Calculated properties

Task: estimate the DFT-PBEsol result for intermetallic RhCo3Ni2 (Amm2).
Answer: M_tot per f.u. 7.29 μB

Task: estimate the DFT (r2SCAN) result for intermetallic Nd3Ni2Sn7 (Cmmm) (remark: 4f moments left out).
Answer: M_tot per f.u. 0.00 μB